Calculated properties

Calculations on GeLaN2O2Y (P3m1) with DD-RSH-CAM yield a computed min. direct gap of 3.261 eV.
Calculations on Cr7Mo (I4/mmm) with GGA-PBEsol yield a minimum optical phonon frequency ω_min at the Γ point (imaginary modes negative) of 173.8 1/cm.
With HSE, we obtain for AlInSe3 (P61) an electron complexity factor (HSE06) of 2.1, a minimum eigenvalue of the electron effective mass tensor at the HSE06 level of 0.47 m0, a maximum eigenvalue of the electron effective mass tensor at the HSE06 level of 0.57 m0, a minimum vertical separation between the two lowest conduction bands near the CBM (HSE06) of 0.11 eV, an assured electron complexity factor (HSE06) of 0.9 and an assured electron density-of-states effective mass (HSE06) of 0.23 m0.
With r²SCAN+rVV10, we obtain for C9H21Bi (Pc) a bulk-to-shear modulus ratio of 1.88, a longitudinal wave velocity of 2.76 km/s, a sound velocity v_T (shear mode) of 1.54 km/s, a mean sound speed of 1.71 km/s, a Debye temperature (Θ_D) of 248 K and a minimal lattice thermal conductivity (k_min) of 0.77 W/m-K.
Calculations on La6CoSn2 (Fm-3m) with r²SCAN yield a Bader partial charge averaged over La sites of 0.90 e, a Bader partial charge averaged over Co sites of -1.51 e and a Bader partial charge averaged over Sn sites of -1.94 e.
Calculations on F6RbSrZn (Imma) with HSE yield a size of the largest magnetic moment inside any zinc atomic sphere of 0.30 μ_B and a size of the largest magnetic moment inside any fluorine atomic sphere of 0.17 μ_B.
Calculations on Cr2NiB2 (Immm) with r²SCAN yield a G-modulus of 175 GPa, a Young modulus of 414 GPa, a Poisson's ratio of 0.18, a ρ of 6.74 g/cm^3, an inverse volume compressibility of 212 GPa and an A^U of 0.44.
Calculations on MnNbPt2 (P4/mmm) with HSE yield a computed band gap of 0.00 eV.
With r²SCAN+rVV10, we obtain for AgCeEuSeTe2 (Cmcm) a net magnetic moment μ of 1.33 μB per atom.
With r²SCAN, we obtain for a dilute Cu solute in Rh4Si5 (P21/m) (remark: it replaces Si) a solution energy at the solubility limit of 0.06 eV and a volume change of the host lattice of -1.5 Å³ per solute atom.
With PET-OMat-S (machine-learned potential), we obtain for ordered In0.25Ga0.75 (I4/mmm) an atomic volume of 21.5 Å³/atom.
Calculations on holes in 2H β-cuprous thiocyanate with r²SCAN with spin–orbit coupling yield a Seebeck coefficient α for a doping density of 1e+18/cm³ at 300 K of 546 uV/K, a Seebeck coefficient α for a doping density of 1e+19/cm³ at 300 K of 351 uV/K, a Seebeck coefficient α for a doping density of 1e+20/cm³ at 300 K of 174 uV/K and a Seebeck coefficient α for a doping density of 1e+21/cm³ at 300 K of 55 uV/K.
Calculations on Pd3Si4 (C2/m) (+3% biaxial strain in the (100) plane, other dimensions held) with r²SCAN yield a density of electronic states g(E) within roughly 0.2 eV on either side of the Fermi level of 0.341 states/eV per atom and an average in-plane stress (tensile positive) of 9.262 GPa.
With r²SCAN, we obtain for PPd3Sr4 (Pmm2) a free-carrier plasma frequency of 2.06 eV, an rms band velocity at the Fermi level of 3.03 ×10⁵ m/s, a ρ_0 × λ of 46.9 ×10⁻¹⁶ Ω m², a smallest principal plasma frequency of 1.31 eV, a max. plasma freq. of 2.49 eV and a resistivity scaling figure of merit ρλ for the best axis of 33.2 ×10⁻¹⁶ Ω m².
With r²SCAN+U+rVV10, we obtain for potassium tetrachlorochromate(II) (P4/mmm) an atomic volume of 28.9 Å³/atom.
With r²SCAN+U, we obtain for the (11-23) facet of MoO6Sc3 (R-3) (outermost layer a half layer of O, subsurface a half layer of Mo, a half layer of O and O) a height of occupied surface states above the valence-band maximum (VBM) of 0.35 eV, a bulk CBM minus lowest unoccupied surface-state energy of 0.54 eV and a direction-averaged surface stress (tensile positive) of 0.7 N/m.
With r²SCAN+rVV10, we obtain for Ac2N2NpTe2 (C2/m) a G-modulus of 35.7 GPa, a Young modulus of 90.5 GPa, a Poisson's ratio of 0.27, a ρ of 8.77 g/cm^3, an inverse volume compressibility of 64.5 GPa and an A^U of 0.31.
With r²SCAN, we obtain for the (010) facet of CdMg2S3 (Fdd2) (outermost layer MgCdS2, subsurface S) a computed surface electronic gap of 2.96 eV.
Calculations on Ba2Bi2O2Se3 (C2/m) (at 300 K) with r²SCAN+rVV10 yield a κ_L along a of 1.1 W/m-K, a κ_L,b of 2.5 W/m-K and a c-axis lattice thermal conductivity of 1.1 W/m-K.
Calculations on ordered In0.5Al0.5N (R-3m) (at 6 GPa) with GGA-PBEsol yield a minimum optical phonon frequency ω_min at the Γ point (imaginary modes negative) of 195.3 1/cm and a lattice contribution to the thermal conductivity normal to the c axis at 300 K of 16.74 W/m-K.
Calculations on the (10-17) facet of layered LiO2Rh (outermost layer a half layer of Li, subsurface O, from the bulk band edges) with HSE yield a valence band maximum below the vacuum level of 5.03 eV.
With r²SCAN+rVV10, we obtain for a hexagonal WS2(0001)/cubic Xe(111) junction, fit 2 a work of separation per unit area of 0.174 J/m², a smallest cross-interface atomic separation of 3.84 Å and an interface dipole (ID) of 0.0911 eV.
Calculations on AsCaNaO4 (Cmcm) with HSE yield a computed E_g (direct) of 5.53 eV and a computed E_g (with SOC) of 5.53 eV.
Calculations on dicesium chromate (Pnma) with HSEsol yield a computed band gap of 4.81 eV.
With r²SCAN+rVV10, we obtain for δ-gallium monoselenide (P63mc) (at 600 K) a percentage ratio of third-order to harmonic forces under classical thermal sampling of 25, a percentage contribution of four-phonon processes to the scattering of heat-carrying phonons of 16 and a Wigner coherence term as a percentage of total κ_L of 1.
Calculations on GaCrIrO6 (P42nm) with r²SCAN+U yield an effective mass of holes in the a–b plane of 2.3 m0 and a hole effective mass along c of 2.9 m0.
With HSE, we obtain for Mg2MnO3 (Immm) a computed band gap of 3.80 eV.
With r²SCAN, we obtain for N3Pr3Se2Si (R-3) an effective mass of electrons of 2.60 m0.
Calculations on a manganese-on-beryllium substitution in Ag2BeS4Si (I-4) with r²SCAN with HSE06 band edges (remark: further charges may be stable) yield a N_unpaired (q = 0) of 5.
With MVS, we obtain for ordered Mg0.5Zn0.5Se (P3m1) an effective mass of electrons of 0.20 m0.
With r²SCAN, we obtain for MgRu2Sb (Fm-3m) a L* of 73, a colour parameter a* of -4, a b* value of -3 and a C* (CIELAB color) of 5.
Calculations on Bi8Te3 (R-3m) with r²SCAN+rVV10 yield a DOS(E_F) (with SOC) of 0.06 per eV per atom.